| Formula | Symmetry | System | Functional | Remark | Result |
|---|---|---|---|---|---|
| SbH3F8 | P2_1 | - | r²SCAN+rVV10 | - | volume 11.0 A^3/atom |
| MgVO3 | Cmcm | ε_biax = -3% in the (010) plane, all other strains zero | HSE06+BSE | - | binding energy of the lowest zero-momentum exciton 3.227 eV; lowest dipole-allowed exciton energy 2.754 eV |
| Nb2Ir2GaSb | I-42d | N on Sb's site, in the growth that favours it most | r²SCAN with HSE06 band edges | - | formation energy at the VBM for charge state -2 7.58 eV |
| FePtAl | Cmcm | - | r²SCAN | - | ρλ product along the least favorable axis 23.6 ×10⁻¹⁶ Ω m²; spin polarization P of the electric current 30 % |
| Ti3CuAl2 | P2/m | - | r²SCAN | - | DOS near EF (about ±0.4 eV) 0.906 states/eV per atom |
| Sr3Hf2VO9 | C2/m | - | HSE | - | theoretical smallest direct band-gap energy Eg,dir 2.71 eV; theoretical band gap with SOC 2.71 eV |
| LaAuTe2 | P-42_1m | - | r²SCAN+rVV10 | - | convex hull distance ΔE_hull 166 meV atom⁻¹; cohesive energy (E_coh) 4.33 eV per atom; crystallographic density Dx 7.76 g/cm^3; formation energy per atom including spin-orbit coupling -1.050 eV per atom |
| Al2MoF9 | P-3m1 | - | r²SCAN+U | - | ΔHf -3.49 eV per atom |
| CoPtSi | Pnma | - | r²SCAN | - | bulk modulus 230 GPa |
| PbZnVO4(OH) | Pnma | - | r²SCAN | - | abs(CQ) for H 0.238 MHz; max. NQR freq. (H) 0.179 MHz |
| Cu3PSe4 | Pmn21 | - | r²SCAN + SOC | The undoped crystal's own electrons and holes change the coefficient by 10 μV/K or more up to 10¹⁹ per cm³ at 600 K and up to 10²⁰ at 900 K, and the second set's often at heavier doping and lower temperature too. Those values, of which some even have their sign reversed, hang on the gap, and on giving electrons and holes the same relaxation time. r2SCAN usually makes a gap too narrow. HSE06 gives these bands a gap of 1.02 eV | σc/τ (undoped, 300 K) 0.0017 ×10¹⁸ per Ω m s; σc/τ (undoped, 600 K) 0.099 ×10¹⁸ per Ω m s; σc/τ (undoped, 900 K) 0.61 ×10¹⁸ per Ω m s |
| ScHf2Cr9 | R-3m | - | r²SCAN | - | theoretical E_gap 0.00 eV |
| U2HfS6 | C2/m | - | r²SCAN+rVV10 | - | volume 25.6 A^3/atom |
| Y4Mo4O11 | Pbam | - | r²SCAN+U | - | Mo–O nearest-neighbor distance 2.02 Å; Y–O nearest-neighbor distance 2.24 Å |
| YZnAsO | P4/nmm | - | r²SCAN + SOC | - | S_undoped(900 K) 180 μV K⁻¹ |
| La2Si2O7(001)/CdGeAs2(110) junction | - | - | r²SCAN+rVV10 | - | shortest interatomic distance across the interface 1.87 Å |
| Ra2SrReO6 | R-3 | - | r²SCAN | - | Re magnetic moment 0.44 Bohr magnetons |
| Ba3W2O9 | R-3m | Va(O) defect, 18h site at (0.16, 0.84, 0.56) | r²SCAN with HSE06 band edges | further charges may be stable; By its imaginary polar vibration the perfect crystal would distort at 0 K, and these numbers are for the undistorted form | unpaired electron count at charge +2 0.00; unpaired electron count at charge +1 1; unpaired electron count at charge 0 0.00 |
| Cd2AuPuO6 | C2/m | - | r²SCAN | - | VB effective density of states at 300 K 7.1e+19 cm^-3; ΔE to next VB (same spin) 0.44 eV; energy offset to the valence-band maximum of the other spin channel 0.96 eV |
| GeTe2 | I-42d | - | r²SCAN and r²SCAN+rVV10 | - | static dielectric constant 14.9 |
| Pd6CuAl5 | Immm | - | r²SCAN | - | interband part of Im ε(ω) at a photon energy of 0.5 eV 42; interband part of Im ε(ω) at a photon energy of 0.75 eV 12; interband part of Im ε(ω) at a photon energy of 1 eV 5.2; interband part of Im ε(ω) at a photon energy of 1.25 eV 3.0; interband part of Im ε(ω) at a photon energy of 1.5 eV 2.2; interband part of Im ε(ω) at a photon energy of 2 eV 3.4 |
| K3Pm2TbSe6 | C2/m | - | r²SCAN+rVV10 | - | electron effective mass 0.53 m_e |
| Fr5InCl6 | C2/m | - | r²SCAN+rVV10 | - | convex hull distance ΔE_hull 80 meV atom⁻¹; crystallographic density Dx 4.79 g/cm^3; formation energy per atom including spin-orbit coupling -1.992 eV per atom |
| AgAl | P42/mmc | - | r²SCAN | - | unit cell dimension a 5.844 Å; cell length c 3.843 Å; crystallographic density Dx 6.824 g/cm^3; avg. NN distance rNN 2.796 Å |
| δ-Y2Si2O7 | Pnma | for T = 600 K | r²SCAN | - | phonon frequency below which 50% of the heat is carried for a grain size of 100 nm 74 1/cm; phonon frequency below which 90% of the heat is carried for a grain size of 100 nm 199 1/cm |
| LiRh2Al | Fm-3m | - | optB86b-vdW | - | lowest zone-centre optic mode frequency (negative when imaginary) 169.4 1/cm |
| szomolnokite (FeSO4·H2O) | C2/c | - | r²SCAN+U shifted to the HSE06 gap | - | direct absorption onset at α = 1 μm⁻¹ 4.89 eV; theoretical energy difference ΔE (absorption onset minus band gap) 0.55 eV; direct absorption onset at α = 10 μm⁻¹ 6.27 eV; 589 nm absorption coefficient due to k-conserving transitions 0.00 per μm; maximum theoretical PV efficiency for a 0.5-micrometer-thick absorber (direct absorption only) 0.0 % |
| ZnCo3F8 | C222 | - | r²SCAN+U | - | volume 13.1 A^3/atom |
| ScRh4Al3 | R-3m | on the lattice of ScRh4Ga3 | GGA-PBEsol | - | DOS near EF (about ±0.2 eV) 0.268 states/eV per atom; modulus of rigidity (Hill average) 94.65 GPa; Young's modulus (Voigt–Reuss–Hill average) 243.1 GPa; elastic tensor component C11 313.2 GPa; elastic tensor component C12 122.9 GPa; elastic tensor component C13 122.1 GPa |
| CaSc2Cu3 | P4/mmm | - | GGA-PBEsol | - | volume 17.9 A^3/atom |
| LiEuPSe4 | Ama2 | neutral P vacancy, 28-atom cell | GGA-PBEsol | - | mean outward relaxation of the nearest neighbours around the defect 0.043 Å; greatest distance moved by any host atom 1.389 Å |
| RbIn2GaI8 | P-3 | - | r²SCAN+rVV10 | - | Ga 4s-band center vs. VBM (occupied states) -3.26 eV; gallium 4p occupation number per atom 1.1; iodine 5p occupation number per atom 5.3; I 5p-band center vs. VBM (occupied states) -1.98 eV |